DFT results

r2SCAN+D3(BJ) run on USeO5 (P2_1/m, no. 11) finished: average layer-to-layer distance = 5.336 angstrom